## amorphous In9As34Se57 (at.%)
r2SCAN+rVV10 results
remark: a learned potential made the glass; its conductivities tend to be high
minimum thermal conductivity κ_min at 300 K from the Cahill model: 0.27 W/(m K)
high-T Cahill-Watson-Pohl minimum thermal conductivity: 0.28 W/(m K)
longitudinal speed of sound: 2.27 km s⁻¹
shear-wave velocity VS: 1.21 km s⁻¹

## BiFeO6Sr2 [P21/c, #14]
r2SCAN+U results
theoretical lowest direct bandgap: 1.25 eV
theoretical fundamental gap including spin–orbit effects: 1.17 eV

## S4Se2Ta2W [P3m1, #156]
r2SCAN+rVV10 results
log-log slope of magnetic moment versus volume: 0.67
bulk modulus (K): 36.0 GPa

## Cl2CuFRb [I4/mcm, #140]
hybrid DFT (HSE06) results
max. abs. magnetic moment per Cu atom (within atomic spheres): 0.74 Bohr magnetons

## CdH5KNa2 [Immm, #71]
DFT (r2SCAN) results
lowest q = 0 optical phonon frequency ν_opt (minus sign if imaginary): 67.16 cm^-1
average electronic part of the relative permittivity: 3.698
n∞ (orientational average): 1.923

## CaLaPt2Zn2 [P-3m1, #164]
MACE-MPA-0 (machine-learned potential) results
lowest q = 0 optical phonon frequency ν_opt (minus sign if imaginary): 56.72 cm^-1

## alpha-copper indium diselenide, magnesium at the copper position (Mg_Cu), in the growth that favours it most
r2SCAN with HSE06 band edges results
remark: further charges may be stable
charge-state +1 formation energy (EF at the VB maximum): -0.38 eV
charge-state 0 formation energy (EF at the VB maximum): 0.37 eV

## MnO7Sr3Ti [I4mm, #107]
r2SCAN+U results
maximum spin moment within an atomic sphere: 2.57 Bohr magnetons